Computed values

Within the study of doping limits (r2SCAN, against HSE06's band edges), GaRhCl6 (Fdd2, No. 43) is found to have a p-type doping limit above the VBM of -0.28 eV, an n-type doping limit below the conduction band minimum of -0.06 eV and a higher of the two doping limits, each measured into the gap from its band edge of -0.06 eV.
Ruddlesden-Popper strontium orthotitanate was studied in the study of doping limits (r2SCAN, against HSE06's band edges), where its p-type doping limit above the VBM equals 0.91 eV and its n-type doping limit below the conduction band minimum equals -1.47 eV.
Within the study of doping limits (r2SCAN, against HSE06's band edges), Ta2Pt3Se8 (Pbam, No. 55) is found to have a p-type doping limit above the VBM of -0.24 eV and an n-type doping limit below the conduction band minimum of -0.53 eV.